{"formula": "Ti2C", "sg": "P-31m, #162", "case": "on the lattice of W2C", "xc": "PBEsol+DMFT", "electronic specific heat coefficient [mJ/(mol K²)]": 13.080}
{"formula": "Zr3Co2Sn3", "sg": "P-62m", "xc": "PBEsol+DMFT", "electronic specific heat coefficient [mJ/(mol K²)]": 19.280}
{"formula": "RuH", "sg": "Fm-3m", "xc": "DFT-r2SCAN", "energy above hull (E_hull) [meV/atom]": 145, "E_coh [eV/atom]": 4.17, "D(EF) [per eV per atom]": 0.54, "unrenormalised electronic heat capacity coefficient [mJ/(mol K²)]": 2.56, "density [g cm⁻³]": 10.84}
{"formula": "MnP-type PdGe", "sg": "Pnma, #62", "xc": "DFT-r2SCAN", "S_vib at 50 K [J/(mol K)]": 7.2, "S_vib at 100 K [J/(mol K)]": 25.2, "S_vib at 200 K [J/(mol K)]": 53.4, "S_vib at 298 K [J/(mol K)]": 72.0, "S_vib at 600 K [J/(mol K)]": 106.0, "S_vib at 1000 K [J/(mol K)]": 131.4}
{"formula": "Sc5PtAu4", "sg": "P4/mmm, #123", "xc": "DFT-r2SCAN", "energy above hull (E_hull) [meV/atom]": 6, "E_coh [eV/atom]": 4.90, "D(EF) [per eV per atom]": 0.57, "unrenormalised electronic heat capacity coefficient [mJ/(mol K²)]": 13.5, "density [g cm⁻³]": 10.54, "energy of formation including the spin-orbit interaction [eV/atom]": -0.967}
{"formula": "LaMn2SiN", "sg": "Cmcm, #63", "xc": "PBEsol+DMFT", "remark": "not the ground state", "electronic specific heat coefficient [mJ/(mol K²)]": 49.435}
{"formula": "Mg4Ag5Au", "sg": "C2/m", "xc": "DFT-r2SCAN", "energy above hull (E_hull) [meV/atom]": 31, "E_coh [eV/atom]": 2.70, "D(EF) [per eV per atom]": 0.27, "unrenormalised electronic heat capacity coefficient [mJ/(mol K²)]": 6.4, "density [g cm⁻³]": 7.81, "energy of formation including the spin-orbit interaction [eV/atom]": -0.239}
{"formula": "Ta3Se4S2", "sg": "P3m1, #156", "xc": "r²SCAN+rVV10", "energy above hull (E_hull) [meV/atom]": 21, "E_coh [eV/atom]": 5.67, "D(EF) [per eV per atom]": 0.45, "unrenormalised electronic heat capacity coefficient [mJ/(mol K²)]": 9.54, "density [g cm⁻³]": 7.73, "energy of formation including the spin-orbit interaction [eV/atom]": -1.007}
{"formula": "LiTi3N4", "sg": "Cmmm, #65", "xc": "a learned potential, quasi-harmonic to first order, at constant pressure, on a structure that the potential relaxed and DFT didn't", "heat capacity at constant pressure at 300 K by a learned potential [J/(mol K)]": 144.8}
{"formula": "Al2SbBi", "sg": "I-42d, #122", "xc": "DFT-PBEsol", "lowest ω_opt(Γ) (< 0 if imaginary) [cm-1]": 46.05, "directionally averaged linear coefficient of thermal expansion (CTE) at 300 K [×10⁻⁶ K⁻¹]": 3.634, "Grüneisen coefficient at a temperature of 300 K": 0.422, "isobaric heat capacity at 300 K [J/(mol K)]": 92.16, "standard entropy at 298.15 K [J/(mol K)]": 145.56}
{"formula": "beta-LiErO2", "xc": "DFT-r2SCAN", "heat capacity at constant volume (50 K) [J/(mol K)]": 12.0, "heat capacity at constant volume (100 K) [J/(mol K)]": 31.6, "heat capacity at constant volume (200 K) [J/(mol K)]": 62.8, "heat capacity at constant volume (298 K) [J/(mol K)]": 78.8, "heat capacity at constant volume (600 K) [J/(mol K)]": 93.6, "heat capacity at constant volume (1000 K) [J/(mol K)]": 97.6}
{"formula": "Dy2Zn17", "sg": "P63/mmc, #194", "xc": "DFT-r2SCAN", "energy above hull (E_hull) [meV/atom]": 0.0, "D(EF) [per eV per atom]": 0.23, "unrenormalised electronic heat capacity coefficient [mJ/(mol K²)]": 10.5, "density [g cm⁻³]": 8.16}